DFT results

According to r2SCAN meta-GGA, Ge3Si (P-4m2) has a compression modulus of 78 GPa.
At the r2SCAN+U level, CoTcF6 (R-3, rhombohedral) shows a mean Co Bader volume of 9.1 Å^3, a mean Tc Bader volume of 10.5 Å^3 and a mean F Bader volume of 14.2 Å^3.
According to r2SCAN+SOC, Sr2YCoO6 (I4/mmm, tetragonal) has a Co orbital moment for magnetization along the c axis of 0.020 Bohr magnetons and a m_orb(Co) for M ∥ a of 0.054 Bohr magnetons.
According to r2SCAN meta-GGA, the Al2O3/Pt3Sb interface (remark: a learned potential made the glass; this method failed a lab check: effective work function on HfO₂) has a Φm,eff of 4.973 eV.
According to r2SCAN meta-GGA, Y3Ag2Zn (P4/mmm) has a hyperbolic spectral bandwidth Δ(ħω) of 0.00 eV and an average interband ε₂ between 800 and 2500 nm of 35.
At the r2SCAN+rVV10 level, the Au (111) (Fm-3m)/SnNb2O6 (11-1) (C2/c) interface, fit 2 shows a minimum atom–atom distance between film and substrate of 2.66 Å and a potential step due to the interface dipole of 0.198 eV.
According to r2SCAN+SOC, KRbLaYTe4 (P2/m, monoclinic) (biaxially strained by +1.6% in the (001) plane) has a cell volume per atom of 39.4 Å³ per atom.
According to r2SCAN+rVV10 shifted to the HSE06 gap, K2ZnSe2 (Ibam) has a RI (long-wavelength limit) of 2.06, a high-frequency relative permittivity of 4.24, a refractive index n (λ = 589 nm) of 2.15, a birefringence in the long-wavelength limit of 0.084, a birefringence Δn at 589 nm of 0.096 and an Abbe number (νd) of 15.